Simulation summary

CuHg2InS4 (Pmn2_1, No. 31) / r2SCAN / mean vibrational frequency 167 1/cm / Debye temperature θ_D from the average phonon frequency 320 K / maximum phonon gap width Δω_max 70 1/cm / zero-point vibrational energy 31.0 meV atom⁻¹ / c_V(298 K) 0.262 J/(g K)
Dy3CoGaSe7 (P6_3, No. 173) / r2SCAN / Dy-projected ⟨ω_ph⟩ 92 1/cm / Co-projected ⟨ω_ph⟩ 129 1/cm / Ga-projected ⟨ω_ph⟩ 186 1/cm / Se-projected ⟨ω_ph⟩ 144 1/cm
RbZn4As2P (P4/mmm, No. 123) / r2SCAN / Rb-projected ⟨ω_ph⟩ 65 1/cm / Zn-projected ⟨ω_ph⟩ 123 1/cm / As-projected ⟨ω_ph⟩ 152 1/cm / P-projected ⟨ω_ph⟩ 203 1/cm
MgCd2O3 (Cc, No. 9) / r2SCAN / Mg-projected ⟨ω_ph⟩ 350 1/cm / Cd-projected ⟨ω_ph⟩ 120 1/cm / O-projected ⟨ω_ph⟩ 414 1/cm